First-principles data

Within PBE+U, K2Cr4O9 (space group P42/m) is found to have a magnetic moment per formula unit of 0.00 μB.
YCuSn (space group P6$_{3}$mc) was studied in r2SCAN meta-GGA, where its magnetic moment per formula unit equals 0.00 μB.
Within HSE06 hybrid DFT, MnCo$_{3}$ (space group Pm$\bar{3}$m) is found to have a magnetic moment per formula unit of 9.59 μB.
FeRhPtNi (space group Pmmm) was studied in AM05 (remark: another spin order may be lower), where its magnetic moment per formula unit equals 4.75 μB.
Rb4Ce3ScS8 (space group R-3m) was studied in r2SCAN+rVV10, where its magnetic moment per formula unit equals 0.00 μB.
Cs2HfCl6 (space group Fm-3m) was studied in HSE06+D3, where its magnetic moment per formula unit equals 0.00 μB.
SrBaRhO$_{4}$ (space group I4mm) was studied in SCAN (remark: doubtful), where its magnetic moment per formula unit equals 0.00 μB.
Fe$_{3}$GeC (space group Cmcm) was studied in r2SCAN meta-GGA, where its magnetic moment per formula unit equals 0.00 μB.
Within DFT (PBE), Fe$_{2}$AlGaF$_{10}$ (space group C2/m) (remark: another spin order may be lower) is found to have a magnetic moment per formula unit of 8.00 μB.
Within DFT (PBEsol), Eu$_{2}$CuAu$_{3}$Si$_{4}$ (space group C222) (remark: another spin order may be lower) is found to have a magnetic moment per formula unit of 13.47 μB.
Within DFT (PBE), PrMnCo (space group Ima2) (remark: doubtful) is found to have a magnetic moment per formula unit of 0.00 μB.
Tl5Tm2Bi3Te10 (space group R-3m) was studied in r2SCAN+rVV10 (remark: 4f moments left out), where its magnetic moment per formula unit equals 0.00 μB.